First-principles data

crystal, space group, theory, enthalpy of formation [eV per atom]
ZnNi2O4, No. 88, r2SCAN+U, -1.22
GdAuZn2, No. 63, r2SCAN, -0.56
Zn7STe6, R-3m, PBEsol, -0.19
Sr3LaFe4O12, No. 229, r2SCAN+U, -2.40
YMg2Au4Sn, No. 166, r2SCAN, -0.57
LiO2 (lithium superoxide), No. 225, LDA, -0.30
CaRhPdGa2, No. 119, r2SCAN, -0.77
Bi12HfO20, No. 197, r2SCAN+rVV10, -1.55